Computed values

NaLaTl2I6 (R3) was studied in PET-OMat-S (machine-learned potential), where its volume of the conventional unit cell (hexagonal axes) equals 1418 Å³ and its number of formula units Z equals 3.
Within PET-MAD-S 1.6 (machine-learned potential), Cs2Rb2Cl3Br (P4mm) is found to have a unit-cell volume of 273.6 Å³ and a number of formula units Z of 1.
beta-lead(IV) oxide was studied in TM, where its cell volume (6 atoms) equals 86.16 Å³.
Within DFT (LDA), Al3B3Sb4As2 (P3m1) is found to have a cell volume (12 atoms) of 251.9 Å³.
La3Si (P42/n) was studied in DFT-PBEsol, where its volume of the unit cell equals 932.2 Å³ and its number of formula units Z equals 8.
Within MS-B86bl, ordered Hg0.25Cd0.5Zn0.25Te (I-4) is found to have a conventional cell volume of 539.4 Å³ and a number of atoms in the cell of 16.
Within DFT (r2SCAN), BaCrTeO6 (C2) is found to have a unit-cell volume of 265.7 Å³ and a number of atoms in the cell of 18.
Within PET-OMAD-S (machine-learned potential), Ag4Br3Cl (Pm-3m) is found to have a unit cell volume of 177.8 Å³, a number of formula units Z of 1 and a volume per atom of 22.22 Å³.
Within rev-vdW-DF2, ZrNbSnS6 (Cm) is found to have a volume of the conventional unit cell (18 atoms) of 390.1 Å³ and a volume per atom of 21.67 Å³.
BiCl5 (P63/mmc) was studied in rev-vdW-DF2, where its cell volume V (Z = 2) equals 381.6 Å³.
Within DFT (r2SCAN), Ga2TaNbO8 (P2) is found to have a unit cell volume of 127.9 Å³, a number of formula units Z of 1 and a volume per atom of 10.65 Å³.
Ag3CuAl4 (P4/mmm) was studied in MACE-MPA-0 (machine-learned potential), where its unit cell volume (Z = 1) equals 127.0 Å³ and its volume per atom equals 15.87 Å³.
Sr2Ru2GeSi (P4mm) was studied in DFT (r2SCAN), where its unit cell volume equals 140.2 Å³ and its number of formula units Z equals 1.
Zr2Ni2Hg (P4/mbm) was studied in DFT (r2SCAN), where its unit cell volume (Z = 2) equals 168.6 Å³.
Within DFT (r2SCAN), TaMnSi (P-62m) is found to have a unit cell volume of 126.4 Å³ and a number of formula units Z of 3.
Within SOGGA, SrTl2Se2O8 (R-3m) is found to have a unit cell volume (hexagonal axes) of 622.3 Å³ and a number of formula units Z of 3.
SrAuZn2Ge (I4mm) was studied in DFT (r2SCAN), where its unit-cell volume (10 atoms) equals 204.9 Å³.
Within DFT (r2SCAN), LaScIn2N4 (C2/m) is found to have a volume of the unit cell (Z = 2) of 222.9 Å³ and a volume per atom of 13.93 Å³.
K2ScSbS4 (P2/m) was studied in DFT (r2SCAN), where its unit cell volume (8 atoms) equals 196.3 Å³.
diamond cubic Si (Fd-3m) was studied in DFT-PBE, where its unit cell volume equals 165.7 Å³ and its number of atoms in the cell equals 8.
Within DFT-PBEsol, Ti2TaC3 (Immm) is found to have a unit cell volume of 123.2 Å³ and a number of formula units Z of 2.
ordered Mg0.25Zn0.75O (Pm-3m) was studied in r2SCANh, where its volume of the conventional unit cell equals 76.32 Å³ and its number of atoms in the cell equals 8.
BaSn2As2 (P63/mmc) was studied in r2SCAN+rVV10, where its volume of the unit cell equals 290.4 Å³ and its number of atoms in the cell equals 10.
Within PET-OMAD-S (machine-learned potential), VNbC2 (C2/m) is found to have a cell volume V of 238.2 Å³ and a number of atoms in the cell of 24.